Computed values

Task: estimate the r2SCAN result for Sc2CuSe (Cmcm).
Answer: bare intraband plasma frequency ħω_p 3.11 eV, minimum unscreened plasma energy over polarizations 1.83 eV, lowest bulk plasmon energy 15.95 eV, −ε′/ε″ (633 nm) 0.22, solar absorptivity of the opaque material 49 % and visible light transmittance of a 10 nm film 52 %

Q: What does r²SCAN+rVV10 give for Na2Zn3(SeO3)4·2H2O (C2/c, #15)?
A: The occupation n_3d per Zn atom is 9.9, the occupied Zn 3d band center relative to the valence band maximum is -4.26 eV, the occupation n_1s per H atom is 0.4, the occupied H 1s band center relative to the valence band maximum is -6.64 eV, the occupation n_4p per Se atom is 2.1 and the occupied Se 4p band center relative to the valence band maximum is -4.79 eV.

Task: estimate the r2SCAN result for Ga3AlN3P (P3m1, #156).
Answer: lowest zone-center optical phonon frequency (negative if imaginary) 88.07 1/cm

Q: What does r2SCAN give for Na2MgGeCl6 (R3)?
A: The minimum magnesium–chlorine bond distance d_min is 2.46 angstrom, the minimum germanium–chlorine bond distance d_min is 2.59 angstrom and the minimum sodium–chlorine bond distance d_min is 2.73 angstrom.

Task: estimate the HSE06 result for PbFCl-type calcium chloride fluoride.
Answer: computed VBM–CBM gap 7.3 eV

Task: estimate the PBEsol result for CaCu5-type EuCu5.
Answer: λep (minority spin) 0.32 and electron–phonon transport coupling constant λtr for minority-spin carriers 0.34

Q: What does r2SCAN give for ordered CoAs0.75P0.25 (Pm, #6)?
A: The average Bader volume of Co is 10.2 Å^3, the average Bader volume of As is 15.5 Å^3 and the average Bader volume of P is 14.3 Å^3.

Q: What does r²SCAN+rVV10 give for FrCuAu2S2 (C2/m, #12)?
A: The minimum copper–sulfur bond distance d_min is 2.15 angstrom, the minimum gold–sulfur bond distance d_min is 2.34 angstrom and the minimum francium–sulfur bond distance d_min is 3.58 angstrom.

Task: estimate the r²SCAN+rVV10 result for FrCuCrTe3 (P21/m, #11).
Answer: average Bader volume of Fr 43.0 Å^3, average Bader volume of Cu 14.6 Å^3, average Bader volume of Cr 12.1 Å^3 and average Bader volume of Te 38.9 Å^3

Task: estimate the r²SCAN+U result for La2NiScO6 (P21/c, #14).
Answer: absolute value of the nuclear quadrupole coupling constant of nickel 22.7 MHz, highest-frequency Ni NQR line 11.4 MHz, electric field gradient (EFG) Vzz at scandium nuclei -2.37 ×10²¹ V/m², (Vxx − Vyy)/Vzz at the Sc site 0.50, absolute value of the nuclear quadrupole coupling constant of scandium 12.6 MHz and highest-frequency Sc NQR line 2.63 MHz

Q: What does r2SCAN give for Hf3Zr3MnBi2 (P-62m, #189)?
A: The electric field gradient (EFG) Vzz at bismuth nuclei is 3.33 ×10²¹ V/m², the (Vxx − Vyy)/Vzz at the Bi site is 0.16, the absolute value of the nuclear quadrupole coupling constant of bismuth is 34.0 MHz and the highest-frequency Bi NQR line is 5.66 MHz.

Task: estimate the PBEsol result for MgCdZn3O5 (R3m).
Answer: direction-averaged hole mass mh (harmonic mean) 0.518 mₑ, Voigt–Reuss–Hill shear modulus 32.30 GPa, VRH Young's modulus 89.40 GPa, elastic constant C11 182.5 GPa and elastic constant C12 99.30 GPa